Simulation summary

1. intermetallic Ca3MgPd8 (R3m): DFT-r2SCAN distance to the convex hull 45 meV atom⁻¹, cohesion energy 4.04 eV atom⁻¹, N(E_F) 0.60 per eV per atom, bare linear specific-heat coefficient γ_b 16.9 mJ/(mol K²), D_calc 7.52 g/cc
2. intermetallic FeCu5Ga2 (P4/mmm): DFT-r2SCAN distance to the convex hull 66 meV atom⁻¹, cohesion energy 3.77 eV atom⁻¹, N(E_F) 0.37 per eV per atom, bare linear specific-heat coefficient γ_b 6.96 mJ/(mol K²), D_calc 8.71 g/cc
3. tantalum nickel silicide (Ta3Ni2Si) (Fd-3m): DFT-r2SCAN distance to the convex hull 84 meV atom⁻¹, cohesion energy 6.73 eV atom⁻¹, N(E_F) 0.66 per eV per atom, bare linear specific-heat coefficient γ_b 9.36 mJ/(mol K²), D_calc 13.32 g/cc, formation enthalpy with spin-orbit coupling -0.430 eV atom⁻¹
4. Mn4Ge2CN (P-3m1): DFT-r2SCAN distance to the convex hull 103 meV atom⁻¹, cohesion energy 4.32 eV atom⁻¹, N(E_F) 0.39 per eV per atom, bare linear specific-heat coefficient γ_b 7.28 mJ/(mol K²), D_calc 6.72 g/cc